Compound  Symmetry  Method  Remark  Result
TiMo  Fd-3m  GGA-PBEsol  -  net magnetic moment 0.00 μB/formula unit
monoclinic CaO3V  P21/c  r2SCAN+U  -  magnetic moment per formula unit 0.00 μB
Li2NdSn  Fm-3m  r²SCAN  4f moments left out  magnetic moment 0.00 μB/formula unit
triclinic GeSb2Se7  P-1  r2SCAN+rVV10  -  net moment 0.00 μB per formula unit
rhombohedral AlFeO3  R32  LDA  -  net moment 0.00 μB/formula unit
orthorhombic GaLa3P4  Cmc21  r2SCAN+rVV10  -  magnetic moment per formula unit 0.00 μB
trigonal FeH2O2  P-3m1  r2SCAN+rVV10  other calculations of this phase find no net moment  total magnetic moment 4.0 μB per formula unit
cubic AsBH2  P213  r²SCAN  -  total spin moment 0.00 μB/formula unit
tetragonal Ba2NiO6V  P4/mmm  LDA  -  net moment 0.40 μB per formula unit
tetragonal CoFe3Mn  I4mm  r²SCAN  another spin order may be lower  net magnetic moment per formula unit 13.19 μB
orthorhombic GePb2Pd2  Pnnm  r2SCAN+rVV10  -  total magnetic moment per formula unit 0.00 μB
cubic AlFe2Si  Fm-3m  r²SCAN  the magnetic order is undecided  net magnetic moment 0.4 μB/formula unit
tetragonal HgMgSe2  I-42d  r²SCAN  -  net moment 0.00 μB per formula unit
rhombohedral Hf3N4Y  R-3m  GGA-PBEsol  -  total magnetic moment 0.00 μB/formula unit
B2 NbRu  Pm-3m  GGA-PBE  -  total spin moment 0.00 μB per formula unit
Mn4Pd  Immm  r²SCAN  -  net magnetic moment per formula unit 0.00 μB
orthorhombic Fe3N (triiron nitride)  C2221  r²SCAN  -  magnetic moment 0.00 μB/formula unit
Bi2Sb2TeSe5  P-1  r2SCAN+rVV10  -  magnetic moment 0.00 μB/formula unit
rhombohedral GaNi7O12  R3  r²SCAN  the magnetic order is undecided  magnetic moment 1.0 μB/formula unit
RuCo  R-3m  GGA-PBE  -  total spin moment 0.00 μB/formula unit
orthorhombic AlTcTi2  Cmcm  r²SCAN  -  magnetic moment 0.00 μB per formula unit
monoclinic Ge2MoS7  P21/m  r2SCAN+rVV10  the magnetic order is undecided  magnetic moment 0.00 μB per formula unit
rhombohedral Ba2CaO8V2  R-3m  r²SCAN  -  magnetic moment 0.00 μB per formula unit
tetragonal PdSb2Tb  P4/nmm  r²SCAN  4f moments left out  total magnetic moment 0.00 μB per formula unit